Task: estimate the r²SCAN result for CoNi2Ge2 [P212121].
Answer: density 8.59 g/cm³, energy above competing phases 28 meV/atom, cohesive energy 4.54 eV/atom and states at Fermi level 0.47 per eV per atom

Q: What does r²SCAN with spin–orbit coupling give for YFe<sub>2</sub>Ge<sub>2</sub> [#139]?
A: The spin magnetisation is 0.74 T.

Task: estimate the r²SCAN result for Zr2Fe5B4 [Fmmm].
Answer: interband ε2 (0.5 eV) 63, interband ε2 (0.75 eV) 43, interband ε2 (1 eV) 31, interband ε2 (1.25 eV) 24, interband ε2 (1.5 eV) 24 and interband ε2 (2 eV) 21

Task: estimate the HSE06, as a correction to r²SCAN+rVV10 result for Zn<sub>3</sub>SeS<sub>2</sub> (010) [#9].
Answer: surface ionisation energy by HSE06 at the most stable face 6.55 eV and surface electron affinity by HSE06 3.51 eV